First-principles data

[HSE06] Ge1 Pt1 V1 (space group P2_1/m, monoclinic): volume of the conventional unit cell = 85.80 Å³, number of formula units Z = 2
[r2SCAN] Cu3 Mn2 O4 S4 Sr4 (space group Ibam, orthorhombic): volume of the conventional unit cell = 1097 Å³, number of atoms in the cell = 68
[SCAN+rVV10] YAuS2 (space group R-3m): volume of the conventional unit cell (hexagonal axes) = 314.6 Å³, number of formula units Z = 3
[r2SCAN] C1 Mo4 Ta1 (space group P2_13, cubic): volume of the conventional unit cell (24 atoms) = 343.7 Å³